Calculated properties

crystalline Ru3Ir on amorphous Al2O3 with 4.5 O/nm² between them by r2SCAN with HSE06 band edges (remark: a learned potential made the glass; doubtful) -> p-type Schottky barrier 2.80 eV
C₁₀H₁₁FeN₄O₃S (P1̄, #2) by r2SCAN+rVV10 -> average QTAIM atomic volume of Fe 11.0 Å^3, average QTAIM atomic volume of C 9.7 Å^3, average QTAIM atomic volume of O 16.7 Å^3, average QTAIM atomic volume of N 13.5 Å^3, average QTAIM atomic volume of H 6.2 Å^3, average QTAIM atomic volume of S 28.8 Å^3
CsNaS (R3̄m, #166) by DFT-PBEsol -> lowest zone-center optical phonon frequency (negative if imaginary) 45.57 cm-1, average high-frequency dielectric constant 3.802, direction-averaged n(0) 1.950, optical birefringence (extraordinary minus ordinary) -0.077
a-CaO-Al₂O₃-SiO₂-MgO (36.8 mol% SiO₂, 18.5 mol% Al₂O₃ and 6.5 mol% MgO, balance CaO) by r2SCAN+rVV10 (remark: a learned potential made the glass; this method failed its lab check; its conductivities tend to be low) -> κ at room temperature in the Allen-Feldman model 0.955 W/m·K, 300 K thermal diffusivity 0.448 mm²/s